YRu4As6P6 (R-3) / DFT (r2SCAN) / volume of the unit cell (hexagonal axes, Z = 3): 853.9 Å³
KNa3B3C21 (Cm) / DFT (r2SCAN) / volume of the unit cell: 626.6 Å³ / number of atoms in the cell: 56
As₅Sn₆ (C2/m) / r2SCAN+rVV10 / volume of the unit cell: 566.5 Å³ / number of formula units Z: 2
ordered GaAlSTe₀.₅Se₁.₅ (P1) / PBEsol+D3 / volume of the unit cell: 238.7 Å³ / number of atoms in the cell: 10
magnesium orthosilicate (Mg₂SiO₄) (I4̄2d) / DFT-PBE / volume of the unit cell (Z = 4): 324.1 Å³ / volume per atom: 11.57 Å³
alpha-calcium pentafluoroaluminate / DFT-PBE / volume of the unit cell (28 atoms): 381.1 Å³
ordered Rb₀.₅K₁.₅Te (P4̄m2) / r2SCAN+rVV10 / volume of the unit cell (6 atoms): 277.3 Å³
Co₂TaTi (Fm3̄m) / DFT-PBE / volume of the unit cell: 222.7 Å³ / number of formula units Z: 4 / volume per atom: 13.92 Å³
LiSbSr (Pnma) / r2SCAN+rVV10 / volume of the unit cell: 326.0 Å³ / number of formula units Z: 4 / volume per atom: 27.17 Å³
Ge₂H₆Zn (I4/mmm) / DFT-PBEsol / volume of the unit cell: 164.9 Å³ / number of atoms in the cell: 18
Sn2SeS3 (R-3m) / hybrid DFT (HSE06) / volume of the unit cell (hexagonal axes): 880.8 Å³ / number of formula units Z: 6
zinc blende Sn₀.₅Ge₀.₅ / PET-OMat-S (machine-learned potential) / volume of the unit cell (8 atoms): 239.9 Å³ / volume per atom: 29.99 Å³
In₄SnTe₅ (I4/mmm) / r2SCAN+rVV10 / volume of the unit cell (Z = 2): 601.4 Å³
N₅Ta₄V (P6̄m2) / DFT (r2SCAN) / volume of the unit cell: 104.2 Å³ / number of atoms in the cell: 10 / volume per atom: 10.42 Å³
O₁₁Ta₂W₂ (R3̄m) / rVV10 / volume of the unit cell (hexagonal axes): 713.8 Å³ / number of formula units Z: 3
V2MoOs (Fm-3m) / DFT (r2SCAN) / volume of the unit cell: 222.2 Å³ / number of formula units Z: 4
zinc blende cadmium sulphide (F4̄3m) / DFT-PBEsol / volume of the unit cell: 198.6 Å³ / number of atoms in the cell: 8 / volume per atom: 24.82 Å³
NbReB (P-62m) / DFT (r2SCAN) / volume of the unit cell: 225.7 Å³ / number of formula units Z: 6
Cs₃NpPu₃Te₈ (R3̄m) / r2SCAN+rVV10 / volume of the unit cell (hexagonal axes, 45 atoms): 1919 Å³
rock salt germanium monosulfide (Fm3̄m) / DFT (r2SCAN) / volume of the unit cell: 155.9 Å³ / number of atoms in the cell: 8 / volume per atom: 19.48 Å³
As₃BiLi₄Mg₄ (P4̄3m) / DFT-PBEsol / volume of the unit cell (Z = 1): 250.4 Å³
perovskite bismuth indate (Pna2₁) / DFT (r2SCAN) / volume of the unit cell (Z = 4): 283.0 Å³
KAsF6 (R-3) / r2SCAN+rVV10 / volume of the unit cell (hexagonal axes): 316.6 Å³ / number of atoms in the cell: 24
AlFeMnW (F4̄3m) / WC / volume of the unit cell (Z = 4): 197.8 Å³